Calculated properties

When Au2SiTe3 (Cc) is calculated with r2SCAN+rVV10, the unit cell volume is 668.2 Å³ and the number of formula units Z is 4. We ran PBE on sodium hexafluoroantimonate (Fm-3m) and found that its unit cell volume (32 atoms) is 637.1 Å³. When HfGeO4 (I41/a) is calculated with HSE06+D3, the unit cell volume is 243.1 Å³ and the number of atoms in the cell is 24. We ran r2SCAN on CCaNPt (P4/nmm) and found that its unit cell volume (Z = 2) is 104.8 Å³. We ran MACE-MPA-0 (machine-learned potential) on BaCaIn2O2Sr4 (I4/mmm) and found that its unit-cell volume is 573.9 Å³, its number of formula units Z is 2 and its volume per atom is 28.69 Å³. We ran optB86b-vdW on germanium telluride (Pmn21) and found that its unit cell volume (12 atoms) is 326.9 Å³ and its volume per atom is 27.24 Å³. We ran r2SCAN on AgAl2Pd (P4/mmm) and found that its unit-cell volume (Z = 1) is 60.47 Å³. We ran r2SCAN+rVV10 on Co2NbTe6 (P63/mcm) and found that its unit cell volume (18 atoms) is 501.3 Å³. We ran PBE on La4NP3 (Pm-3m) and found that its unit cell volume (Z = 1) is 205.7 Å³. When IrPt5Si3 (Amm2) is calculated with PET-OMat-S (machine-learned potential), the conventional cell volume (Z = 2) is 267.6 Å³ and the volume per atom is 14.87 Å³. When O9Ta2V4 (P-1) is calculated with r2SCAN+U, the cell volume V (15 atoms) is 172.2 Å³ and the volume per atom is 11.48 Å³. We ran SCAN on aluminum chloride (C2/m) and found that its cell volume is 367.4 Å³ and its number of formula units Z is 4. We ran r2SCAN-L on Al2Ni (Immm) and found that its unit-cell volume (Z = 2) is 78.56 Å³ and its volume per atom is 13.09 Å³. We ran PBE on CsTaS3 (P63mc) and found that its volume of the unit cell (Z = 2) is 299.0 Å³ and its volume per atom is 29.90 Å³. We ran r2SCAN+rVV10 on HgLiO4V (P-421m) and found that its cell volume V is 189.3 Å³, its number of formula units Z is 2 and its volume per atom is 13.52 Å³. We ran r2SCAN+rVV10 on As2SnV (P-1) and found that its volume of the unit cell (80 atoms) is 1640 Å³.